Within HSE06 + spin-orbit coupling, Cd3ZnSe4 in P-43m is found to have an undoped Seebeck coefficient α at 900 K (scattering rate ∝ DOS) of -862 μV/K.
BaCaSi in Pnma was studied in HSE06 + spin-orbit coupling, where its undoped Seebeck coefficient α at 600 K (scattering rate ∝ DOS) equals -563 μV/K and its undoped Seebeck coefficient α at 900 K (scattering rate ∝ DOS) equals -374 μV/K.
Ba3Mg2Sb4 in C2/m was studied in HSE06 + spin-orbit coupling, where its undoped Seebeck coefficient α at 600 K (scattering rate ∝ DOS) equals -15 μV/K and its undoped Seebeck coefficient α at 900 K (scattering rate ∝ DOS) equals -32 μV/K.
NaGe3P3 in Pmc21 was studied in HSE06 + spin-orbit coupling, where its undoped Seebeck coefficient α at 900 K (scattering rate ∝ DOS) equals -930 μV/K.
Within HSE06 + spin-orbit coupling, IrSF in P3m1 is found to have an undoped Seebeck coefficient α at 900 K (scattering rate ∝ DOS) of 639 μV/K.
HfCuGe in I4/mmm was studied in r²SCAN + spin-orbit coupling (remark: The undoped crystal's own electrons and holes change the coefficient by 10 μV/K or more up to 10²¹ per cm³ at 300 K, up to 10²¹ at 600 K and up to 10²¹ at 900 K, and the second set's often at heavier doping and lower temperature too. Those values hang on the overlap, and on giving electrons and holes the same relaxation time. HSE06 gives these bands no gap), where its undoped Seebeck coefficient α at 300 K (scattering rate ∝ DOS) equals -3 μV/K, its undoped Seebeck coefficient α at 600 K (scattering rate ∝ DOS) equals -8 μV/K and its undoped Seebeck coefficient α at 900 K (scattering rate ∝ DOS) equals -11 μV/K.
Cu3POSe3 in Cm was studied in HSE06 + spin-orbit coupling, where its undoped Seebeck coefficient α at 600 K (scattering rate ∝ DOS) equals -828 μV/K and its undoped Seebeck coefficient α at 900 K (scattering rate ∝ DOS) equals -480 μV/K.
Within r²SCAN + spin-orbit coupling, PrP (praseodymium monophosphide) in Fm-3m (remark: The undoped crystal's own electrons and holes change the coefficient by 10 μV/K or more up to 10²⁰ per cm³ at 300 K, up to 10²¹ at 600 K and up to 10²¹ at 900 K, and the second set's often at heavier doping and lower temperature too. Those values, of which some even have their sign reversed, hang on the overlap, and on giving electrons and holes the same relaxation time. r2SCAN can close a real gap. In the DFT code and without spin-orbit coupling, HSE06 gives these bands no gap) is found to have an undoped Seebeck coefficient α at 300 K (scattering rate ∝ DOS) of -6 μV/K, an undoped Seebeck coefficient α at 600 K (scattering rate ∝ DOS) of -13 μV/K and an undoped Seebeck coefficient α at 900 K (scattering rate ∝ DOS) of -19 μV/K.
NaLi5Sn4 in R3m was studied in r²SCAN + spin-orbit coupling (remark: The undoped crystal's own electrons and holes change the coefficient by 10 μV/K or more up to 10²¹ per cm³ at 300 K, up to 10²¹ at 600 K and up to 10²¹ at 900 K, and the second set's often at heavier doping and lower temperature too. Those values, of which some even have their sign reversed, hang on the overlap, and on giving electrons and holes the same relaxation time. r2SCAN can close a real gap. HSE06 gives these bands no gap), where its undoped Seebeck coefficient α at 300 K (scattering rate ∝ DOS) equals -5 μV/K, its undoped Seebeck coefficient α at 600 K (scattering rate ∝ DOS) equals -17 μV/K and its undoped Seebeck coefficient α at 900 K (scattering rate ∝ DOS) equals -30 μV/K.
Within r²SCAN + spin-orbit coupling, SbSeI (antimony selenide iodide) in Pnma (remark: The undoped crystal's own electrons and holes change the coefficient by 10 μV/K or more up to 10¹⁸ per cm³ at 900 K, and the second set's often at heavier doping and lower temperature too. Those values hang on the gap, and on giving electrons and holes the same relaxation time. r2SCAN usually makes a gap too narrow. HSE06 gives these bands a gap of 1.81 eV) is found to have an undoped Seebeck coefficient α at 900 K (scattering rate ∝ DOS) of -795 μV/K.
Within r²SCAN + spin-orbit coupling, Cu2HgSiTe3Se in Cm (remark: The undoped crystal's own electrons and holes change the coefficient by 10 μV/K or more up to 10¹⁸ per cm³ at 300 K, up to 10¹⁹ at 600 K and up to 10²⁰ at 900 K, and the second set's often at heavier doping and lower temperature too. Those values, of which some even have their sign reversed, hang on the gap, and on giving electrons and holes the same relaxation time. r2SCAN usually makes a gap too narrow. HSE06 gives these bands a gap of 0.59 eV) is found to have an undoped Seebeck coefficient α at 300 K (scattering rate ∝ DOS) of -148 μV/K, an undoped Seebeck coefficient α at 600 K (scattering rate ∝ DOS) of -123 μV/K and an undoped Seebeck coefficient α at 900 K (scattering rate ∝ DOS) of -106 μV/K.
Ag2CdSnTe4 in I-42m was studied in HSE06 + spin-orbit coupling, where its undoped Seebeck coefficient α at 300 K (scattering rate ∝ DOS) equals -642 μV/K, its undoped Seebeck coefficient α at 600 K (scattering rate ∝ DOS) equals -322 μV/K and its undoped Seebeck coefficient α at 900 K (scattering rate ∝ DOS) equals -218 μV/K.
Within HSE06 + spin-orbit coupling, GeS (germanium(II) sulfide) in P21/m is found to have an undoped Seebeck coefficient α at 300 K (scattering rate ∝ DOS) of -254 μV/K, an undoped Seebeck coefficient α at 600 K (scattering rate ∝ DOS) of -173 μV/K and an undoped Seebeck coefficient α at 900 K (scattering rate ∝ DOS) of -154 μV/K.
Within r²SCAN + spin-orbit coupling, SrSiP2 in I-42d is found to have an undoped Seebeck coefficient α at 900 K (scattering rate ∝ DOS) of 687 μV/K.
Within HSE06 + spin-orbit coupling, La4N2Te2S in C2/m is found to have an undoped Seebeck coefficient α at 600 K (scattering rate ∝ DOS) of 370 μV/K and an undoped Seebeck coefficient α at 900 K (scattering rate ∝ DOS) of 122 μV/K.
TlErS2 in R-3m was studied in r²SCAN + spin-orbit coupling, where its undoped Seebeck coefficient α at 900 K (scattering rate ∝ DOS) equals 822 μV/K.
Within HSE06 + spin-orbit coupling, Nb2NiSe2S4 in C2/m is found to have an undoped Seebeck coefficient α at 300 K (scattering rate ∝ DOS) of 3 μV/K, an undoped Seebeck coefficient α at 600 K (scattering rate ∝ DOS) of 40 μV/K and an undoped Seebeck coefficient α at 900 K (scattering rate ∝ DOS) of 51 μV/K.
Within r²SCAN + spin-orbit coupling, Sr5Ca3Si4 in Pm (remark: The undoped crystal's own electrons and holes change the coefficient by 10 μV/K or more up to 10¹⁸ per cm³ at 600 K and up to 10¹⁹ at 900 K, and the second set's often at heavier doping and lower temperature too. Those values, of which some even have their sign reversed, hang on the gap, and on giving electrons and holes the same relaxation time. r2SCAN usually makes a gap too narrow. HSE06 gives these bands a gap of 0.84 eV) is found to have an undoped Seebeck coefficient α at 600 K (scattering rate ∝ DOS) of -557 μV/K and an undoped Seebeck coefficient α at 900 K (scattering rate ∝ DOS) of -368 μV/K.
LiYCu2P2 in P-3m1 was studied in HSE06 + spin-orbit coupling, where its undoped Seebeck coefficient α at 300 K (scattering rate ∝ DOS) equals -6 μV/K, its undoped Seebeck coefficient α at 600 K (scattering rate ∝ DOS) equals -9 μV/K and its undoped Seebeck coefficient α at 900 K (scattering rate ∝ DOS) equals -11 μV/K.
Ag2Ga2Te3Se in C2 was studied in HSE06 + spin-orbit coupling, where its undoped Seebeck coefficient α at 600 K (scattering rate ∝ DOS) equals -928 μV/K and its undoped Seebeck coefficient α at 900 K (scattering rate ∝ DOS) equals -628 μV/K.
Within HSE06 + spin-orbit coupling, BaGaGeH in P3m1 is found to have an undoped Seebeck coefficient α at 600 K (scattering rate ∝ DOS) of -416 μV/K and an undoped Seebeck coefficient α at 900 K (scattering rate ∝ DOS) of -254 μV/K.
Within r²SCAN + spin-orbit coupling, zinc-blende mercuric sulfide (remark: The undoped crystal's own electrons and holes change the coefficient by 10 μV/K or more up to 10¹⁹ per cm³ at 300 K, up to 10²⁰ at 600 K and up to 10²⁰ at 900 K, and the second set's often at heavier doping and lower temperature too. Those values, of which some even have their sign reversed, hang on the gap, and on giving electrons and holes the same relaxation time. r2SCAN usually makes a gap too narrow. HSE06 gives these bands a gap of 0.37 eV) is found to have an undoped Seebeck coefficient α at 300 K (scattering rate ∝ DOS) of -98 μV/K, an undoped Seebeck coefficient α at 600 K (scattering rate ∝ DOS) of -61 μV/K and an undoped Seebeck coefficient α at 900 K (scattering rate ∝ DOS) of -48 μV/K.
MgHg4Te5 in I-4m2 was studied in r²SCAN + spin-orbit coupling (remark: The undoped crystal's own electrons and holes change the coefficient by 10 μV/K or more up to 10¹⁹ per cm³ at 300 K, up to 10¹⁹ at 600 K and up to 10²⁰ at 900 K, and the second set's often at heavier doping and lower temperature too. Those values, of which some even have their sign reversed, hang on the gap, and on giving electrons and holes the same relaxation time. r2SCAN can close a real gap. HSE06 gives these bands a gap of 0.22 eV), where its undoped Seebeck coefficient α at 300 K (scattering rate ∝ DOS) equals -54 μV/K, its undoped Seebeck coefficient α at 600 K (scattering rate ∝ DOS) equals -40 μV/K and its undoped Seebeck coefficient α at 900 K (scattering rate ∝ DOS) equals -35 μV/K.
Sn4GeTe5 in I4 was studied in r²SCAN + spin-orbit coupling (remark: The undoped crystal's own electrons and holes change the coefficient by 10 μV/K or more up to 10¹⁹ per cm³ at 600 K and up to 10²⁰ at 900 K, and the second set's often at heavier doping and lower temperature too. Those values hang on the gap, and on giving electrons and holes the same relaxation time. r2SCAN usually makes a gap too narrow. HSE06 gives these bands a gap of 0.35 eV), where its undoped Seebeck coefficient α at 300 K (scattering rate ∝ DOS) equals 177 μV/K, its undoped Seebeck coefficient α at 600 K (scattering rate ∝ DOS) equals 85 μV/K and its undoped Seebeck coefficient α at 900 K (scattering rate ∝ DOS) equals 66 μV/K.
Within r²SCAN + spin-orbit coupling, Ca5Ga2As6 in Pbam (remark: The undoped crystal's own electrons and holes change the coefficient by 10 μV/K or more up to 10¹⁹ per cm³ at 600 K and up to 10²⁰ at 900 K, and the second set's often at heavier doping and lower temperature too. Those values, of which some even have their sign reversed, hang on the gap, and on giving electrons and holes the same relaxation time. r2SCAN usually makes a gap too narrow. HSE06 gives these bands a gap of 0.69 eV) is found to have an undoped Seebeck coefficient α at 300 K (scattering rate ∝ DOS) of -487 μV/K, an undoped Seebeck coefficient α at 600 K (scattering rate ∝ DOS) of -226 μV/K and an undoped Seebeck coefficient α at 900 K (scattering rate ∝ DOS) of -128 μV/K.
CaAu2O4 in I41/a was studied in r²SCAN + spin-orbit coupling, where its undoped Seebeck coefficient α at 900 K (scattering rate ∝ DOS) equals -650 μV/K.
Au2B2SeS3 in C2 was studied in r²SCAN + spin-orbit coupling, where its undoped Seebeck coefficient α at 900 K (scattering rate ∝ DOS) equals -757 μV/K.
Zr3Ni4Ge4 in Immm was studied in HSE06 + spin-orbit coupling, where its undoped Seebeck coefficient α at 300 K (scattering rate ∝ DOS) equals 82 μV/K, its undoped Seebeck coefficient α at 600 K (scattering rate ∝ DOS) equals 80 μV/K and its undoped Seebeck coefficient α at 900 K (scattering rate ∝ DOS) equals 62 μV/K.
Within HSE06 + spin-orbit coupling, PbNb3S6 in P63/mcm is found to have an undoped Seebeck coefficient α at 300 K (scattering rate ∝ DOS) of 2 μV/K, an undoped Seebeck coefficient α at 600 K (scattering rate ∝ DOS) of 3 μV/K and an undoped Seebeck coefficient α at 900 K (scattering rate ∝ DOS) of 3 μV/K.
La3Ga4Cl in I4/mcm was studied in r²SCAN + spin-orbit coupling (remark: The undoped crystal's own electrons and holes change the coefficient by 10 μV/K or more up to 10²¹ per cm³ at 300 K, up to 10²¹ at 600 K and up to 10²¹ at 900 K, and the second set's often at heavier doping and lower temperature too. Those values, of which some even have their sign reversed, hang on the overlap, and on giving electrons and holes the same relaxation time. r2SCAN can close a real gap. HSE06 gives these bands no gap), where its undoped Seebeck coefficient α at 300 K (scattering rate ∝ DOS) equals 15 μV/K, its undoped Seebeck coefficient α at 600 K (scattering rate ∝ DOS) equals 21 μV/K and its undoped Seebeck coefficient α at 900 K (scattering rate ∝ DOS) equals 23 μV/K.
Within HSE06 + spin-orbit coupling, Sr5Si3 in I4/mcm is found to have an undoped Seebeck coefficient α at 300 K (scattering rate ∝ DOS) of -17 μV/K, an undoped Seebeck coefficient α at 600 K (scattering rate ∝ DOS) of -17 μV/K and an undoped Seebeck coefficient α at 900 K (scattering rate ∝ DOS) of -35 μV/K.
GeNb3S6 in P63/mcm was studied in r²SCAN + spin-orbit coupling (remark: The undoped crystal's own electrons and holes change the coefficient by 10 μV/K or more up to 10²¹ per cm³ at 300 K, up to 10²¹ at 600 K and up to 10²¹ at 900 K, and the second set's often at heavier doping and lower temperature too. Those values hang on the overlap, and on giving electrons and holes the same relaxation time. r2SCAN can close a real gap. HSE06 gives these bands no gap), where its undoped Seebeck coefficient α at 300 K (scattering rate ∝ DOS) equals -1 μV/K, its undoped Seebeck coefficient α at 600 K (scattering rate ∝ DOS) equals -5 μV/K and its undoped Seebeck coefficient α at 900 K (scattering rate ∝ DOS) equals -12 μV/K.